Calculated properties

formula	space group	theory	cell volume (12 atoms) [Å³]	volume per atom [Å³]
HfTaMo	Imma	r²SCAN	226.1	18.84